Q: What does GGA-PBEsol give for the (100) facet of BaCuSi (space group P4/nmm, no. 129) (10.4 Å slab)?
A: The calculated band gap is 0.00 eV.

Q: What does HSE06 hybrid DFT give for SrYbI2F2 (space group P4mm, no. 99)?
A: The calculated band gap is 3.26 eV.

Task: estimate the GW (G₀W₀@PBE) result for LaAuSO2 (space group P21).
Answer: calculated band gap 2.56 eV

Q: What does HSE06 hybrid DFT give for MnHPO3 (space group P21/c, no. 14)?
A: The calculated band gap is 5.71 eV.

Task: estimate the HSE06 hybrid DFT result for K2UGeTe4 (space group P2/m, no. 10).
Answer: calculated band gap 1.51 eV

Task: estimate the r2SCAN+D3(BJ) result for Hf3TaS6Te2 (space group C2/m, no. 12).
Answer: calculated band gap 0.00 eV

Task: estimate the MGGAC result for AgPb2Br5 (space group C2/c).
Answer: calculated band gap 2.73 eV

Q: What does GW (G₀W₀@r2SCAN) give for an atomically thin sheet of ordered WS1.5Te0.5 (space group C2/m, no. 12) (2L)?
A: The calculated band gap is 1.56 eV.

Q: What does r2SCAN meta-GGA give for Mg6Rh2Au (space group P-3m1)?
A: The calculated band gap is 0.00 eV.

Task: estimate the HSE06 hybrid DFT result for RbTlBeCl4 (space group P21/m, no. 11).
Answer: calculated band gap 5.70 eV

Task: estimate the HSE06 hybrid DFT result for Mg4MnTe4Se (space group I-4, no. 82).
Answer: calculated band gap 3.14 eV

Task: estimate the DFT-LDA result for SnGe3C2 (space group P3m1) (at 2.5 GPa).
Answer: calculated band gap 0.00 eV

Task: estimate the r2SCAN meta-GGA result for CeNiSiH2 (space group P63/mmc, no. 194).
Answer: calculated band gap 0.00 eV

Q: What does HISS give for Pt5NiGeSi2 (space group I-4m2)?
A: The calculated band gap is 0.00 eV.

Task: estimate the DD-RSH-CAM result for CsInMo2O8 (space group P-3m1, no. 164).
Answer: calculated band gap 8.41 eV

Task: estimate the r2SCAN meta-GGA result for SrCa3Sn4O12 (space group Pm).
Answer: calculated band gap 3.04 eV